DFT results

According to PBE+D3(BJ), HfTiO4 in P-3m1, no. 164 has a conventional cell volume (6 atoms) of 77.46 Å³.

At the r2SCAN+rVV10 level, Tl2BaPbSe4 in I222, no. 23 shows a conventional cell volume of 461.3 Å³ and a number of formula units Z of 2.

According to r2SCAN, MgV2O6 in C2/m, no. 12 (remark: doubtful: this method may have relaxed the cell to another structure than the given one) has a conventional cell volume (18 atoms) of 233.3 Å³.

At the r2SCAN level, Rb2Ti2O5 in P-43m, no. 215 shows a conventional cell volume of 374.8 Å³ and a number of formula units Z of 2.

According to PBE+D3(BJ), Zn6Ga2AlBN8 in P1, no. 1 has a conventional cell volume of 237.4 Å³ and a number of atoms in the cell of 18.

At the r2SCAN level, Co7Ge in Fm-3m, no. 225 shows a conventional cell volume of 357.4 Å³ and a number of formula units Z of 4.

At the rVV10 level, VSnS2Te2 in P3m1, no. 156 shows a conventional cell volume of 152.0 Å³ and a number of formula units Z of 1.

According to r2SCAN, MgYPdAu in F-43m, no. 216 has a conventional cell volume of 315.6 Å³ and a number of formula units Z of 4.

At the r2SCAN level, Ni3BeB2 in Fmm2, no. 42 shows a conventional cell volume of 195.8 Å³ and a number of atoms in the cell of 24.

At the r2SCAN level, Sc4Zr2SiS5 in C2/m shows a conventional cell volume (24 atoms) of 438.7 Å³.

At the PET-OMat-S (machine-learned potential) level, NdPd2As2 in I4/mmm, no. 139 shows a conventional cell volume (Z = 2) of 194.7 Å³.

At the PBE level, SnGeN2 in I-42d, no. 122 shows a conventional cell volume of 242.0 Å³ and a number of formula units Z of 4.

At the r2SCAN level, Ca2SbAu in I4/mmm, no. 139 shows a conventional cell volume of 209.8 Å³ and a number of atoms in the cell of 8.

According to PBEsol, Ti3Ta3GeSi2 in P-62m, no. 189 has a conventional cell volume (Z = 1) of 140.3 Å³ and a volume per atom of 15.59 Å³.

According to LDA, GaBNP in Pmc21, no. 26 has a conventional cell volume (8 atoms) of 92.95 Å³ and a volume per atom of 11.62 Å³.

According to r2SCAN+rVV10, ScSbO3 in R3m, no. 160 has a conventional cell volume (hexagonal axes, Z = 3) of 218.4 Å³.

According to LDA, BaCaW2O8 in I-4, no. 82 has a conventional cell volume of 336.8 Å³ and a number of formula units Z of 2.

At the r2SCAN level, Zr3GeO8 in Cmmm, no. 65 shows a conventional cell volume of 287.5 Å³ and a number of formula units Z of 2.

According to r2SCAN, Cs3Bi2Ta3O12 in C2/m, no. 12 has a conventional cell volume of 813.2 Å³ and a number of formula units Z of 2.

According to vdW-DF, KBiO3 in R-3c has a conventional cell volume (hexagonal axes) of 492.7 Å³, a number of atoms in the cell of 30 and a volume per atom of 16.42 Å³.

At the r2SCAN level, Hf2Mo3VC6 in P3m1, no. 156 shows a conventional cell volume of 129.0 Å³ and a number of atoms in the cell of 12.

At the r2SCAN+U level, Li3Ni2SbO6 in C2/m, no. 12 shows a conventional cell volume (24 atoms) of 224.4 Å³ and a volume per atom of 9.350 Å³.

According to PET-MAD-S 1.6 (machine-learned potential), Rb2SnPbI6 in P4/mmm, no. 123 has a conventional cell volume of 491.7 Å³ and a number of atoms in the cell of 10.

At the PBEsol level, IrRuCu2Al4 in Cmm2, no. 35 shows a conventional cell volume of 210.6 Å³ and a number of atoms in the cell of 16.